First-principles data

We ran r²SCAN+rVV10 on P4/mmm SrNb4O6(001) on Pm-3m Ti3InN(100) and found that its work of interfacial separation is 3.37 J/m², its shortest nearest-neighbour distance across the interface is 2.00 Å and its ΔΦ (SrNb4O6 relative to Ti3InN) is -0.60 eV.
We ran DFT (r2SCAN) on In2MgPd4Sc in R-3m, #166 and found that its G is 41.2 GPa, its Young modulus is 112 GPa, its Poisson's ratio σ is 0.35, its theoretical density is 8.83 g/cm3, its hydrostatic bulk modulus is 126 GPa and its A^U is 1.6.
When Ag2F8IrPd in P-1, #2 is calculated with DFT (r2SCAN), the second-order elastic constant C24 is -2.0 GPa, the second-order elastic constant C25 is -0.1 GPa, the second-order elastic constant C26 is -11.7 GPa, the second-order elastic constant C34 is 1.0 GPa, the second-order elastic constant C35 is -4.0 GPa and the second-order elastic constant C36 is -9.0 GPa.
We ran r²SCAN+rVV10 on the P-3m1 MgBe2N2(10-11)/F-43m GaAs(100) interface and found that its work of interfacial separation is 0.639 J/m², its shortest nearest-neighbour distance across the interface is 2.12 Å and its interface dipole potential is -1.50 eV.
We ran DFT (r2SCAN) on Sc2(CN2)3 in C2/m and found that its electron effective mass for density of states calculations is 3.2 mₑ, its CB effective density of states at 300 K is 1.4e+20 cm^-3, its CB1–CB2 separation is 0.80 eV, its hole effective mass is 1.4 mₑ, its density-of-states mass md* for holes is 2.4 mₑ and its Nv at 300 K is 9.1e+19 cm^-3.
When CdF6U in Fm-3m, #225 is calculated with r²SCAN+U, the atomic volume is 21.4 Å³/atom.
When conduction electrons in AlScSe5Sr2 in Cmc2_1, #36 is calculated with r²SCAN with spin–orbit coupling, the Seebeck coefficient S at T = 300 K and doping concentration 1e+18 cm⁻³ is -467 uV/K, the Seebeck coefficient S at T = 300 K and doping concentration 1e+19 cm⁻³ is -274 uV/K and the Seebeck coefficient S at T = 300 K and doping concentration 1e+20 cm⁻³ is -112 uV/K.
When LaAg3Al in I4mm is calculated with DFT (r2SCAN), the mean La Bader volume is 23.9 Å3, the mean Ag Bader volume is 24.3 Å3 and the mean Al Bader volume is 13.0 Å3.
We ran DD-RSH-CAM on H_{i} in gamma-BLiO2 and found that its E(+/-) - E_VBM is 6.79 eV and its E_CBM - E(+/-) is 4.90 eV.
When BaCaO6Pd2 in Amm2, #38 is calculated with DFT-PBEsol (remark: doubtful), the ε∞ (isotropic average) is 11.30 and the long-wavelength index of refraction (isotropic average) is 3.361.
We ran DFT (r2SCAN) on Ag6AuPd in P-6m2, #187 and found that its atomic volume is 17.0 Å³/atom.
We ran r²SCAN with HSE06 band edges on interstitial S in 10H-ZnS in P63mc (in the growth that favours it most) and found that its defect formation energy at mid-gap is 2.13 eV.
When orthorhombic Ca2Si is calculated with DFT (r2SCAN), the G is 24 GPa and the Young modulus is 60 GPa.
When Ag3F7Si in Cm, #8 (+4.5% biaxial strain in (100), no Poisson relaxation) is calculated with hybrid DFT (HSE06), the calculated bandgap is 3.07 eV.
When amorphous Si–Ca–O–N (25.3 at.% Si, 13.1 at.% Ca, 57.3 at.% O and 4.3 at.% N) is calculated with r²SCAN+rVV10 (remark: a learned potential made the glass), the electronic contribution to the dielectric constant is 2.62 and the static dielectric constant (electronic + ionic) is 7.57.
We ran DFT (r2SCAN) on Bi2Ca3O7 in Cmc2_1, #36 and found that its Ca 3d projected DOS at the Fermi level (states/eV per Ca atom) is 0.022, its Bi 6s projected DOS at the Fermi level (states/eV per Bi atom) is 0.32, its Bi 6p projected DOS at the Fermi level (states/eV per Bi atom) is 0.047 and its O 2p projected DOS at the Fermi level (states/eV per O atom) is 0.22.
When CuInO8W2 in C2/c, #15 is calculated with DFT (r2SCAN), the effective mass of electrons at an angle of 35° to the normal of the (100) plane is 1.0 mₑ, the b-axis electron effective mass is 2.1 mₑ and the electron effective mass me* at 35° from c is 5.9 mₑ.
We ran DFT (r2SCAN) on Co5Pt4 in I4/mmm, #139 and found that its Js is 1.15 T and its P(EF) is -69 %.
We ran DFT (r2SCAN) on C7Ge5Ti2 in R3m, #160 ((0001) plane strained biaxially by -1.2%) and found that its lowest zone-center optical phonon frequency (negative if imaginary) is 53.27 cm^-1, its ε∞ (isotropic average) is 10.01 and its long-wavelength index of refraction (isotropic average) is 3.163.
We ran r²SCAN with HSE06 band edges on Ho_{Ca} in pectolite (Ca2HNaO9Si3) (most favourable growth environment for this defect, position 2i, (x, y, z) = (0.36, 0.42, 0.15)) (remark: further charges may be stable) and found that its defect formation energy at mid-gap is 0.31 eV.
When Ca2Pd6Si in R-3m, #166 is calculated with DFT (r2SCAN), the G is 25.2 GPa, the Young modulus is 70.6 GPa, the Poisson's ratio σ is 0.40, the theoretical density is 7.89 g/cm3, the hydrostatic bulk modulus is 118 GPa and the A^U is 1.9.
When HfMn2Pt9 in P4/mmm, #123 is calculated with DFT (r2SCAN), the resistivity–mean free path product along the worst axis is 14.6 ×10⁻¹⁶ Ω m² and the transport spin polarisation is 7 %.
We ran DFT (r2SCAN) on Sc2Te in P6_3/mmc, #194 and found that its out-of-plane (c-axis) ρλ product is 12.07 10⁻¹⁶ Ω m².
When a neutral Nb interstitial in NbSeBr3 in P2/c (40-atom cell) is calculated with HSE06+D3(BJ), the calculated largest eigenvalue gap in the neighborhood of the Fermi level is 0.955 eV, the calculated gap between the highest occupied and lowest unoccupied levels is 0.955 eV, the net μ_spin per cell is 1 μB and the maximum local spin moment is 1.170 μB.